DFT results

AuCl4Rb5 (#139); r²SCAN+rVV10; K/μ 2.16; longitudinal speed of sound 2.81 km/s; transverse sound velocity 1.50 km/s; average elastic wave velocity v_m 1.68 km/s; characteristic Debye temperature Θ 151 K; κ_min 0.30 W/mK
SbSc2Se (#59); DFT (r2SCAN); critical temperature for superconductivity with Coulomb parameter μ* = 0.10 0.00 K; critical temperature for superconductivity with Coulomb parameter μ* = 0.16 0.00 K
N2NbY (#194), conduction-band electrons; HSE06 with spin–orbit coupling; thermoelectric power at 300 K and a carrier density of 1e+18 cm⁻³ -468 μV K⁻¹; thermoelectric power at 300 K and a carrier density of 1e+19 cm⁻³ -273 μV K⁻¹; thermoelectric power at 300 K and a carrier density of 1e+20 cm⁻³ -106 μV K⁻¹; thermoelectric power at 300 K and a carrier density of 1e+21 cm⁻³ -31 μV K⁻¹
ClO6RhSr (#149); PBEsol+DMFT; maximum dynamically screened moment of a d shell in the paramagnetic state 0.000 μB; maximum instantaneous local moment of a d shell 1.082 μB
Ga4Mg2Sr (#71); DFT (r2SCAN); electron occupation of the 4s subshell per gallium atom 1.2; Ga 4s-band center vs. E_F (occupied states) -6.40 eV; electron occupation of the 4p subshell per gallium atom 2.8; Ga 4p-band center vs. E_F (occupied states) -2.32 eV
Au2O16S4Sr (#70); DFT (r2SCAN); Bader partial charge averaged over Sr sites 1.78 e; Bader partial charge averaged over Au sites 1.32 e; Bader partial charge averaged over S sites 4.05 e; Bader partial charge averaged over O sites -1.29 e
C24N40Y8 (#143); r²SCAN+rVV10; theoretical density 2.34 g/cm3; decomposition energy (negative if stable) 136 meV/atom; crystal binding energy relative to isolated atoms 6.19 eV per atom; N(E_F) 0.06 per eV per atom
ZnMn3(P2O7)2 (P21/c); r²SCAN+U; dE_g/dP -4.8 meV/GPa; calculated volume deformation potential of the band gap a_V 0.39 eV; calculated logarithmic volume derivative of the minimum direct bandgap 0.51 eV; log-log slope of magnetic moment versus volume 0.04; bulk modulus under hydrostatic loading 81.6 GPa
InLaSe5Sr2 (#36); r²SCAN+rVV10; cell volume per atom 28.5 Å3/atom
MoSe4 (#4); r²SCAN+rVV10; theoretical density 5.44 g/cm3; decomposition energy (negative if stable) 29 meV/atom; crystal binding energy relative to isolated atoms 3.78 eV per atom
Lu2Ni12P7 (#174); DFT (r2SCAN); ħω_p (intraband, unscreened) 1.91 eV; smallest principal Drude plasma energy ħω_p 1.20 eV; first (lowest) plasmon energy 20.29 eV; quasi-static Q_LSPR (−ε_1/ε_2) at 633 nm 0.01; solar energy absorption of an opaque layer 46 %; luminous transmittance of a 10 nm thick film 33 %
Li4MnW3O12 (P2); r²SCAN+U; electron density-of-states effective mass 2.4 m_0; 300 K effective density of conduction-band states N_C 9.5e+19 cm^-3; separation between the lowest conduction band and the next one of the same spin 0.08 eV; effective mass of holes 7.7 m_0; density of states effective mass of holes 6.2 m_0; effective density of states in the valence band at 300 K 3.9e+20 cm^-3
chalcopyrite-type CuN2P, p-type carriers; HSE06 with spin–orbit coupling; thermoelectric power at 600 K and a carrier density of 1e+18 cm⁻³ 848 μV K⁻¹; thermoelectric power at 600 K and a carrier density of 1e+19 cm⁻³ 649 μV K⁻¹; thermoelectric power at 600 K and a carrier density of 1e+20 cm⁻³ 451 μV K⁻¹; thermoelectric power at 600 K and a carrier density of 1e+21 cm⁻³ 258 μV K⁻¹
V3Mn2Ru (P4/mmm), no spin; DFT (r2SCAN); theoretical density 8.26 g/cm3; crystal binding energy relative to isolated atoms 4.67 eV per atom; N(E_F) 0.707 per eV per atom
a-Si–Y–Al–O–N (26.5 at.% Si, 9.5 at.% Y, 1.9 at.% Al, 45.9 at.% O and 16.1 at.% N); hybrid DFT (HSE06) (remark: a learned potential made the glass); calculated band gap (tail states included) 4.731 eV
Fe2Mn (#12); DFT (r2SCAN); Fermi-level DOS projected onto Mn 3d orbitals (per eV per Mn atom) 0.53; Fermi-level DOS projected onto Fe 3d orbitals (per eV per Fe atom) 0.55